compound  space group  theory  result
IrLa2  P42/mnm  r2SCAN meta-GGA  D(EF) with spin-orbit interaction 0.80 per eV per atom; E_coh (SOC) 5.35 eV/atom
TiSbSe4  C2/m  r2SCAN+rVV10  D(EF) with spin-orbit interaction 0.37 per eV per atom
Al4Au3Y2Si  P-4m2  r2SCAN meta-GGA  D(EF) with spin-orbit interaction 0.35 per eV per atom
MoW2  C2/m  r2SCAN meta-GGA  D(EF) with spin-orbit interaction 0.39 per eV per atom